Calculated properties

At the r²SCAN+D3(BJ) level, InAlBa2O5 in Fmm2 shows a unit cell volume (Z = 4) of 552.6 Å³ and a volume per atom of 15.35 Å³.
At the r²SCAN+rVV10 level, Cs2MgPbS4 in I-42m shows a unit cell volume (Z = 2) of 476.3 Å³ and a volume per atom of 29.77 Å³.
At the r2SCAN level, Cd2As2Te5 in C2 shows a unit cell volume (Z = 2) of 689.4 Å³ and a volume per atom of 38.30 Å³.
At the PBEsol level, ordered Sn0.5Ge0.1Si0.4 in R3m shows a unit cell volume (hexagonal axes) of 812.2 Å³ and a number of atoms in the cell of 30.
According to PBEsol, ordered Ge0.3Si0.7 in Cm has a unit cell volume of 418.0 Å³ and a number of atoms in the cell of 20.
According to r²SCAN+rVV10, InLaCl4 in Pnma has a unit cell volume of 637.4 Å³ and a number of formula units Z of 4.
At the SevenNet-l3i5 (machine-learned potential) level, CaAuF5 in P-1 shows a unit cell volume of 128.0 Å³ and a number of atoms in the cell of 7.
According to HSE06, Ga5P3Sb2 in Imm2 has a unit cell volume of 469.6 Å³ and a number of formula units Z of 2.
According to PET-OMat-S (machine-learned potential), SnZr8Si3Ge4 in Cm has a unit cell volume of 610.0 Å³ and a number of formula units Z of 2.
According to SevenNet-l3i5 (machine-learned potential), Co2Al5 in P63/mmc has a unit cell volume (28 atoms) of 387.1 Å³.
According to r2SCAN, HgBaO2 in P63/mmc has a unit cell volume (Z = 2) of 190.7 Å³.
At the PET-MAD-S 1.6+D3(BJ) (machine-learned potential) level, NaLiCdSnTe4 in I-4 shows a unit cell volume (Z = 2) of 553.5 Å³.